DFT results

Measurements on GaS (P63/mmc) find a bulk modulus of 37 GPa. With r2SCAN+rVV10, we obtain for gallium monosulfide [C2/m, #12] a gap slope with pressure of -100 meV/GPa, a computed gap slope with log volume of 2.30 eV, a computed least direct gap slope with log volume of 2.03 eV and a hydrostatic bulk modulus of 22.9 GPa.
With r2SCAN+rVV10 with HSE06 band edges, we obtain for tellurium replacing antimony in Ca₂Sb₂S₅ [P2₁/c, #14] (Wyckoff position 4e at (0.38, 0.66, 0.95)) (remark: further charges may be stable) an emission width at 300 K (hole capture at charge -1) of 0.43 eV.
With r2SCAN+rVV10, we obtain for KI₄ [P1, #1] a mean Bader basin volume (K) of 22.2 Å³ and a mean Bader basin volume (I) of 49.7 Å³.
With r2SCAN, we obtain for Y2PtIn3 [Pmm2] an electrons per atom (filled shells, In 5p) of 2.3 and a band centre from the Fermi level (filled shells, In 5p) of -2.87 eV.
Calculations on ScTi [Pmmn, #59] with r2SCAN yield a states at the Fermi level per eV per atom of its element (Sc 3d) of 1.00 and a states at the Fermi level per eV per atom of its element (Ti 3d) of 0.55.
With r2SCAN+rVV10, we obtain for ordered LiI₀.₂₅Br₀.₂₅Cl₀.₅ [Pmn2₁, #31] a mean Bader basin volume (Li) of 3.8 Å³, a mean Bader basin volume (I) of 54.9 Å³, a mean Bader basin volume (Br) of 44.5 Å³ and a mean Bader basin volume (Cl) of 38.1 Å³.
With PET-OMat-S (machine-learned potential), we obtain for Co₂Pt₃ [R3̄m, #166] an elastic constant C44 of 48.03 GPa, a Poisson's ratio (Hill average) of 0.350, a longitudinal speed of sound in a polycrystal of 4.364 km/s, a transverse speed of sound in a polycrystal of 2.096 km/s and an elastic Debye temperature of 291.1 K.
Calculations on holes in Ti3Ni4Bi2Sb2 [I-42m] with r2SCAN + spin-orbit coupling (remark: The undoped crystal's own electrons and holes change the coefficient by 10 μV/K or more up to 10¹⁹ per cm³ at 600 K and up to 10²⁰ at 900 K, and the second set's often at heavier doping and lower temperature too. Those values, of which some even have their sign reversed, hang on the gap, and on giving electrons and holes the same relaxation time. HSE06 gives these bands a gap of 0.63 eV) yield a Seebeck coefficient at 600 K (doping 1e+18 per cm³) of 276 μV/K, a Seebeck coefficient at 600 K (doping 1e+19 per cm³) of 439 μV/K, a Seebeck coefficient at 600 K (doping 1e+20 per cm³) of 256 μV/K and a Seebeck coefficient at 600 K (doping 1e+21 per cm³) of 107 μV/K.
With r2SCAN+rVV10, we obtain for BaLuCuTe₂Se [Cmcm, #63] an electron density of states mass of 0.48 m_e, an effective density of conduction states at 300 K of 8.4e+18 per cm³, a distance to the next conduction band of 0.57 eV, a hole mass of 0.51 m_e, a hole density of states mass of 0.58 m_e and an effective density of valence states at 300 K of 1.1e+19 per cm³.
Calculations on CdZn₂STe₂ [C222, #21] with r2SCAN yield an energy of formation of -0.47 eV/atom.
Calculations on TcBr4 [Pbca] with r2SCAN+rVV10 yield an electron mass (along a) of 6.0 m_e, an electron mass (along c) of 16 m_e and an electron mass (along b) of 33 m_e.
With r2SCAN, we obtain for Ag2CuPS4 [I-4] an electron density of states mass of 0.24 m_e, an effective density of conduction states at 300 K of 2.9e+18 per cm³, a distance to the next conduction band of 0.82 eV, a hole mass of 1.2 m_e, a hole density of states mass of 3.3 m_e and an effective density of valence states at 300 K of 1.5e+20 per cm³.